Computed values

compound  symmetry  method  remark  result
triclinic Sn2ScSbS6  P-1, No. 2  HSE06+D3  -  total magnetic moment 0.00 μB per formula unit
Ag3SbS3  Cc  r2SCAN+rVV10  -  total magnetization 0.00 μB per formula unit
L12 PtCo3  -  DFT-r2SCAN  -  magnetic moment per formula unit 6.39 μB
orthorhombic TiZrLi4N4  Pmm2, No. 25  DFT-HSE06  -  total magnetic moment 0.00 μB per formula unit
YMgIn2  I-42m  DFT-r2SCAN  -  total magnetic moment 0.00 μB/formula unit
monoclinic Sn3RuY3  C2/m, No. 12  DFT-r2SCAN  -  magnetic moment per formula unit 0.38 μB
CaV2O5  Pmmn  SOGGA  -  total magnetic moment per formula unit 0.00 μB
trigonal Fe2PbCl6  P-31m, No. 162  DFT (LDA)  another spin order may be lower  magnetic moment per formula unit 8.00 μB
orthorhombic NpInO4  Cmmm, No. 65  r2SCAN+U  -  magnetic moment 0.00 μB per formula unit
hexagonal NiFe11  P-6m2, No. 187  DFT-PBE  doubtful; another spin order may be lower  total spin moment per formula unit 2.59 μB
cubic Ti3GeO  Pm-3m, No. 221  DFT-r2SCAN  doubtful; another spin order may be lower  total spin moment per formula unit 3.05 μB
VOF  P41212  r2SCAN+U  -  total spin moment 2.00 μB/formula unit
CdI2-type MgI2  -  r2SCAN+rVV10  -  total spin moment 0.00 μB per formula unit
tetragonal AuCo3La2Si4  P-4m2, No. 115  DFT (LDA)  doubtful; another spin order may be lower  total magnetic moment 1.83 μB/formula unit
tetragonal ZrCs2I4Cl2  I4/mmm, No. 139  r2SCAN+rVV10  -  total spin moment 0.00 μB per formula unit
chalcopyrite GaCuS2  -  r2SCANh  -  net moment per formula unit 0.00 μB
tetragonal VO2  I4/mmm, No. 139  DFT-PBE  other calculations of this phase find no net moment  total magnetic moment 0.99 μB per formula unit
CdZnTe2  Pna21  DFT-r2SCAN  -  net magnetic moment 0.00 μB/formula unit
trigonal Al3Pt2  P-3m1, No. 164  rev-vdW-DF2  -  magnetic moment 0.00 μB per formula unit
tetragonal GdTe2  P4/nmm, No. 129  DFT-PBEsol  other calculations of this phase find no net moment  total magnetization 6.94 μB per formula unit
rhombohedral FeF4  R-3c, No. 167  r2SCAN+U  -  total magnetic moment per formula unit 0.00 μB
tetragonal SiAs2O5  P-42_1m, No. 113  r2SCAN+rVV10  -  total magnetic moment per formula unit 0.00 μB
tetragonal NiCs2F4  I4/mmm, No. 139  DFT-r2SCAN  -  net moment per formula unit 0.00 μB
monoclinic CsPSe4  C2/m, No. 12  r2SCAN+rVV10  -  net magnetic moment 0.00 μB/formula unit
CaRu2P2  I4/mmm  DFT-PBEsol  -  net moment 0.00 μB/formula unit
monoclinic HfCuF6  C2/m, No. 12  r2SCAN+U  -  magnetic moment 0.00 μB/formula unit
Fe2NiPt  I4/mmm  DFT-r2SCAN  -  magnetic moment per formula unit 7.1 μB
rhombohedral FeScLa2O6  R-3, No. 148  PBEsol+U  other calculations of this phase find no net moment  magnetic moment per formula unit 5.0 μB
hexagonal AlTiHfN  P6_3mc, No. 186  DFT-PBEsol  -  magnetic moment 0.00 μB per formula unit
Hf12C8As3  P63/mcm  DFT-r2SCAN  -  total spin moment 0.00 μB per formula unit
CaInTeI2  P-3m1  r2SCAN+rVV10  -  net moment per formula unit 0.00 μB
tetragonal HgCsF2  I-4m2, No. 119  DFT-r2SCAN  -  magnetic moment 0.00 μB per formula unit